Simulation summary

Crystal  Space group  Method  Result
La₅Si₃  I4/mcm  r²SCAN  conventional cell volume (Z = 4) 910.1 Å³
NiLaP  P6₃/mmc  PBE  conventional cell volume (6 atoms) 115.6 Å³; volume per atom 19.26 Å³
Hf3Zr4In  Pmm2  PBE  conventional cell volume (8 atoms) 182.7 Å³
Al₂Ni₄TiSc  P4/mmm  PET-OMat-S (machine-learned potential)  conventional cell volume (8 atoms) 106.4 Å³; volume per atom 13.29 Å³
Hg3ZnS4  Cm  PBEsol  conventional cell volume 378.5 Å³; number of atoms in the cell 16; volume per atom 23.66 Å³
Al₄Au₃Cu₇  C2/m  r²SCAN  conventional cell volume (28 atoms) 387.0 Å³; volume per atom 13.82 Å³
Al₃In₃N₅Sb  Cm  r²SCAN  conventional cell volume (24 atoms) 361.4 Å³; volume per atom 15.06 Å³
Ni6In2C  Fm-3m  PET-OMat-S (machine-learned potential)  conventional cell volume (36 atoms) 436.1 Å³
Rb2MgCdSb2  P-6m2  r2SCAN+rVV10  conventional cell volume (6 atoms) 219.7 Å³
GaCu₂ScO₄  P3̄m1  SevenNet-l3i5 (machine-learned potential)  conventional cell volume 97.46 Å³; number of formula units Z 1
Mo2SiO7  P2  r2SCAN+rVV10  conventional cell volume (Z = 8) 968.8 Å³
Ta3Ru  Fm-3m  PBEsol  conventional cell volume (16 atoms) 261.2 Å³